DFT results

When BaSrTcO4 in I4mm, No. 107 is calculated with r2SCAN, the magnetization M is 0.00 μB/atom.

When LiY6Al3S14 in P3, No. 143 is calculated with r2SCAN+rVV10, the magnetization M is 0.00 μB/atom.

We ran SOGGA on Fe2Co2Pd3 in R3m, No. 160 (+2.4% biaxial strain in the (0001) plane) and found that its magnetization M is 1.45 μB/atom.

When Ir3WO8 in Immm, No. 71 is calculated with r2SCAN+D3(BJ)-ATM, the magnetization M is 0.10 μB/atom.

We ran r2SCAN on Ni5Pt2 in C2/c, No. 15 and found that its magnetization M is 0.66 μB/atom.

When SrCd15O16 in Im-3m, No. 229 is calculated with HSE06, the magnetization M is 0.00 μB/atom.

When FeCuGe in P4/nmm, No. 129 is calculated with r2SCAN, the magnetization M is 0.76 μB/atom.

When Ag3RhHfO5 in P-1, No. 2 is calculated with r2SCAN+rVV10 (remark: the magnetic order is undecided), the magnetization M is 0.03 μB/atom.